We ran r2SCAN with HSE06 band edges on In on Cd's site in AgCd2GaS4 (I-42m) (in the growth that favours it most) and found that its charge-state +1 formation energy (E_F at the VB maximum) is -1.13 eV, its charge-state 0 formation energy (E_F at the VB maximum) is 0.94 eV and its charge-state -1 formation energy (E_F at the VB maximum) is 3.81 eV.
We ran DFT (r2SCAN) on tetracalcium trialuminate (Ca4Al6O13) (I-43m, No. 217) and found that its Fröhlich polaron binding energy E_p (hole) is 917 meV and its Fröhlich binding energy for electrons is 151 meV.